Simulation summary

HSE06 hybrid DFT gives VCu2 in Immm a volume of the conventional unit cell (6 atoms) of 72.66 Å³ and a volume per atom of 12.11 Å³.

PET-OMAD-S (machine-learned potential) gives tetragonal Al2NbNi in #123 a volume of the conventional unit cell of 57.09 Å³, a number of formula units Z of 1 and a volume per atom of 14.27 Å³.

r2SCAN+rVV10 gives LaBiSb in Cmce a volume of the conventional unit cell of 766.8 Å³ and a number of formula units Z of 8.

DFT (PBEsol) predicts that tetragonal GaZn2La3 in #123 has a volume of the conventional unit cell of 151.3 Å³, a number of formula units Z of 1 and a volume per atom of 25.21 Å³.

SG4 predicts that tetragonal Al2Cu2PdPtTi2 in #115 has a volume of the conventional unit cell (Z = 1) of 112.7 Å³.

r2SCAN meta-GGA gives tetragonal GaCu2AgSe4 in #121 a volume of the conventional unit cell (16 atoms) of 357.7 Å³.

DFT (PBEsol) gives tetragonal ZnNiFe2C in #123 a volume of the conventional unit cell (Z = 1) of 51.48 Å³ and a volume per atom of 10.30 Å³.

r2SCAN meta-GGA predicts that hexagonal Sn2Ba in #191 has a volume of the conventional unit cell (3 atoms) of 108.2 Å³.

r2SCAN meta-GGA predicts that monoclinic Y4SbTe3S in #8 has a volume of the conventional unit cell of 550.4 Å³ and a number of formula units Z of 2.

HSE06 hybrid DFT gives orthorhombic Ge2Sn2Si3C in #38 a volume of the conventional unit cell (Z = 2) of 342.1 Å³.

HISS predicts that Ta8Sn in I4/mmm has a volume of the conventional unit cell of 331.4 Å³ and a number of atoms in the cell of 18.

r2SCAN meta-GGA gives Na2ZnGeO4 in Pc a volume of the conventional unit cell (Z = 2) of 211.7 Å³.

DFT (PBE) predicts that TaMoN2 in P3m1 has a volume of the conventional unit cell of 101.1 Å³ and a number of formula units Z of 2.

r2SCAN+D4 predicts that hexagonal GaPH3Cl3 in #186 has a volume of the conventional unit cell (Z = 2) of 335.2 Å³.

r2SCAN meta-GGA gives monoclinic Nb2ScO6 in #14 a volume of the conventional unit cell of 214.0 Å³ and a number of formula units Z of 2.

rev-vdW-DF2 predicts that hexagonal AlSe2 in #194 has a volume of the conventional unit cell (6 atoms) of 127.2 Å³.